Compound  Symmetry  Theory  Result
tetragonal CmIr3P  I4mm, no. 107  r2SCAN  convex hull distance ΔE_hull 0.0 meV per atom; crystal binding energy relative to isolated atoms 6.52 eV per atom; DOS at the Fermi level 0.56 per eV per atom; unenhanced Sommerfeld coefficient γ 1.59 ×10⁻⁴ k_B/K per atom; volumetric mass density 16.83 g/cm3; M_tot 6.75 μB per formula unit
cubic VAl28  I-43m, no. 217  r2SCAN  convex hull distance ΔE_hull 103 meV per atom; crystal binding energy relative to isolated atoms 3.57 eV per atom; DOS at the Fermi level 0.44 per eV per atom; unenhanced Sommerfeld coefficient γ 30.2 mJ/(mol K²); volumetric mass density 2.84 g/cm3
orthorhombic Y2PtAuGa4  Amm2, no. 38  r2SCAN  convex hull distance ΔE_hull 0.0 meV per atom; crystal binding energy relative to isolated atoms 4.47 eV per atom; DOS at the Fermi level 0.23 per eV per atom; unenhanced Sommerfeld coefficient γ 4.40 mJ/(mol K²); volumetric mass density 9.48 g/cm3; SOC-corrected formation energy -0.886 eV per atom
orthorhombic Y7AuSe5  Cmcm, no. 63  r2SCAN+rVV10  convex hull distance ΔE_hull 14 meV per atom; crystal binding energy relative to isolated atoms 5.41 eV per atom; DOS at the Fermi level 0.53 per eV per atom; unenhanced Sommerfeld coefficient γ 16.4 mJ/(mol K²); volumetric mass density 6.27 g/cm3; SOC-corrected formation energy -1.739 eV per atom
orthorhombic Ca3Pt2Ga3  Cmcm, no. 63  r2SCAN  convex hull distance ΔE_hull 25 meV per atom; crystal binding energy relative to isolated atoms 4.13 eV per atom; DOS at the Fermi level 0.55 per eV per atom; unenhanced Sommerfeld coefficient γ 10.40 mJ/(mol K²); volumetric mass density 6.89 g/cm3; SOC-corrected formation energy -0.855 eV per atom
CoRuRh2  P4/mmm  r2SCAN  convex hull distance ΔE_hull 67 meV per atom; crystal binding energy relative to isolated atoms 5.43 eV per atom; DOS at the Fermi level 0.88 per eV per atom; unenhanced Sommerfeld coefficient γ 8.28 mJ/(mol K²); volumetric mass density 11.56 g/cm3
orthorhombic CaPdAs2  Cmcm, no. 63  r2SCAN  convex hull distance ΔE_hull 62 meV per atom; crystal binding energy relative to isolated atoms 3.78 eV per atom; DOS at the Fermi level 0.17 per eV per atom; unenhanced Sommerfeld coefficient γ 1.60 mJ/(mol K²); volumetric mass density 5.83 g/cm3
orthorhombic CaPdSi2  Immm, no. 71  r2SCAN  convex hull distance ΔE_hull 84 meV per atom; crystal binding energy relative to isolated atoms 4.50 eV per atom; DOS at the Fermi level 0.31 per eV per atom; unenhanced Sommerfeld coefficient γ 2.92 mJ/(mol K²); volumetric mass density 4.60 g/cm3